Computed values

- θ-Al2O3 (C2/m), Hf on Al's site next to interstitial H: PBE0 charge-state transition level (+2/0) referenced to the VBM 3.82 eV, charge-state transition level (0/-1) referenced to the VBM 6.55 eV, charge-state transition level (-1/-2) referenced to the VBM 6.90 eV
- β-ThCl4(100)/mullite-type Bi2Al4O9(001) heterojunction: r2SCAN+rVV10 with HSE06 band edges valence band offset (ThCl4 relative to Bi2Al4O9) -0.865 eV, conduction band offset (ThCl4 relative to Bi2Al4O9) 0.354 eV
- Mg4SnTe5 (Immm): DFT (PBEsol) (remark: without LO-TO splitting) highest Γ-point phonon frequency 232 cm^-1
- Mo3B (Cmcm): DFT (r2SCAN) intraband plasma frequency Ωp 4.4 eV, vF,rms 0.39 ×10⁶ m/s, sum of the spin-up and spin-down DOS at the Fermi energy 0.63 per eV per atom, electron–phonon coupling constant λ 0.86, transport e-ph coupling strength (λtr) 0.85, phonon energy at which the cumulative transport electron-phonon coupling reaches half its total 19 meV
- LiIrBi2O6 (R3), -2.4% biaxial strain in the (11-20) plane: DFT (PBEsol) wavenumber of the lowest-lying optical phonon at the Brillouin zone centre (negative if imaginary) 93.14 cm^-1
- half-Heusler YNiSb(110)/monoclinic LuNbO4(110) heterojunction: r2SCAN+rVV10 with HSE06 band edges valence band offset (YNiSb relative to LuNbO4) 3.99 eV, conduction band offset (YNiSb relative to LuNbO4) -0.81 eV
- LaYAl2 (Fm-3m): DFT (r2SCAN) ωp 3.67 eV, root-mean-square Fermi velocity 6.45 ×10⁵ m/s, ρ·λ 25.2 ×10⁻¹⁶ Ω m²
- Na2FeH2F8 (C2/m): r2SCAN+U Curie–Weiss θ 1.2 K
- CaMg3Zn8 (P3m1): DFT (r2SCAN) average Bader charge of Ca 1.28 e, average Bader charge of Mg 1.52 e, average Bader charge of Zn -0.73 e
- K2CuSb (Cmcm): r2SCAN+rVV10 shear elastic modulus 9.4 GPa, modulus of elasticity 24.5 GPa, Poisson's ratio ν 0.31, ρ 3.46 g/cm^3, incompressibility K 20.8 GPa, universal anisotropy index A^U 3.1
- Sr2MnSnO6 (Fm-3m): r2SCAN+U mean Bader basin volume V_Bader of Sr 15.6 Å³, mean Bader basin volume V_Bader of Mn 6.5 Å³, mean Bader basin volume V_Bader of Sn 9.1 Å³, mean Bader basin volume V_Bader of O 12.4 Å³
- Fe13Ge3 (Pm-3m): DFT (r2SCAN) mean atomic volume 12 Å3/atom
- AgBi2O4 (P4/ncc): DFT (r2SCAN) rms displacement of Ag along c at 298 K 0.095 Å, rms vibrational amplitude of silver in a direction perpendicular to c at 298 K 0.100 Å, rms displacement of Bi along c at 298 K 0.103 Å, rms vibrational amplitude of bismuth in a direction perpendicular to c at 298 K 0.110 Å, rms displacement of O along c at 298 K 0.116 Å, rms vibrational amplitude of oxygen in a direction perpendicular to c at 298 K 0.118 Å
- ordered Ba1.5Sr0.5GeO3 (P-3m1), (10-10) plane strained biaxially by -2%: optB86b-vdW calculated smallest valence-to-conduction band gap at the same k-point 2.354 eV
- PTeSe3 (P21/c): r2SCAN+rVV10 mh* (DOS) 2.8 m_e, effective density of states in the valence band at 300 K 1.2e+20 per cm³, energy separation between the two highest valence bands 0.00 eV
- CaSnV2O8 (C2/m), T/K = 600: DFT (r2SCAN) a-axis phonon thermal conductivity κph 2.1 W/(m K), lattice thermal conductivity along the b axis 3.3 W/(m K), lattice thermal conductivity along the c axis 2.2 W/(m K)
- F-43m AlAs(110) on F-43m CuBr(110): r2SCAN+rVV10 with HSE06 band edges (remark: not checked against measurements) valence band offset (AlAs relative to CuBr) 0.43 eV, conduction band offset (AlAs relative to CuBr) 0.23 eV
- (20-1) ordered AgInSe0.5S1.5 surface (C2), S termination above In, from the bulk band edges: r2SCAN+rVV10 valence band maximum below the vacuum level 5.9 eV
- Hf2Sn (I4/mmm): vdW-DF3-opt1 formation energy from the elements -0.3 eV per atom
- C16H16FNO3 (P21): r2SCAN+rVV10 shifted to the HSE06 gap energy at which direct absorption first reaches 1 per micrometre 3.46 eV, calculated absorption threshold measured from the band-gap energy 0.02 eV, energy at which direct absorption first reaches 10 per micrometre 3.47 eV, absorption coefficient at 589 nm from direct transitions 0.00 per μm, ideal solar cell efficiency for a 0.5 μm thick absorber with direct absorption only 1.3 %
- Ti2Rh2SbAs (Pm): hybrid DFT (HSE06) calculated smallest valence-to-conduction band separation at the same k-point 1.52 eV, calculated E_gap with SO coupling 1.46 eV, calculated smallest direct gap including spin–orbit coupling (SOC) 1.48 eV
- Sc4MgAg2Zn (R-3m): DFT (r2SCAN) minimum Sc–Zn interatomic distance 2.81 Å, minimum Sc–Ag interatomic distance 2.88 Å, minimum Sc–Mg interatomic distance 3.03 Å
- CaAg8In4 (I4/mmm): DFT (r2SCAN) mean Bader basin volume V_Bader of Ca 15.5 Å³, mean Bader basin volume V_Bader of Ag 21.3 Å³, mean Bader basin volume V_Bader of In 20.1 Å³
- HoPtAl (Pnma): DFT (r2SCAN) a-axis resistivity at 300 K 26 uOhm cm, b-axis resistivity at 300 K 26 uOhm cm, resistivity ρc at T = 300 K 51 uOhm cm
- hexagonal Zr5Al3C(10-10)/cubic GaP(100) interface: r2SCAN+rVV10 with HSE06 band edges (remark: this method failed a lab check: a barrier's change between two metals on one substrate) Ec − EF at the interface 0.998 eV, EF − Ev at the interface 1.21 eV
- La2Cu3Ga5 (Ibam): DFT (r2SCAN) La 5d contribution to N(EF) in states per eV per La atom 0.76, La 4f contribution to N(EF) in states per eV per La atom 0.075, Cu 3d contribution to N(EF) in states per eV per Cu atom 0.12, Ga 4s contribution to N(EF) in states per eV per Ga atom 0.032, Ga 4p contribution to N(EF) in states per eV per Ga atom 0.31
- V3Mo5 (P4/mmm), at 16 gigapascals: PET-OMat-S (machine-learned potential) wavenumber of the lowest-lying optical phonon at the Brillouin zone centre (negative if imaginary) 72.78 cm^-1
- Gd2S3-type Y2O3 (Pnma): DFT (r2SCAN) max. polar LO freq. 637 cm^-1
- Cr4AlSi (P4/mmm): DFT (r2SCAN) main component Vzz of the EFG tensor at Al -0.66 ×10²¹ V/m², EFG asymmetry parameter η at the Al site 0.00, absolute value of eQV_zz/h at the aluminum nucleus 2.33 MHz, highest ν_NQR(Al) 0.698 MHz, main component Vzz of the EFG tensor at Si -1.61 ×10²¹ V/m², EFG asymmetry parameter η at the Si site 0.00
- CaBiO3 (P21/c): hybrid DFT (HSE06) calculated smallest valence-to-conduction band separation at the same k-point 2.26 eV, calculated E_gap with SO coupling 1.45 eV, calculated smallest direct gap including spin–orbit coupling (SOC) 2.13 eV
- TaReSi (P-62m): DFT (PBEsol) density of states within about 0.2 eV of the Fermi energy 0.664 states/eV per atom
- CuCd2GaTe4 (I-42m): hybrid DFT (HSE06) formation energy from the elements -0.5 eV per atom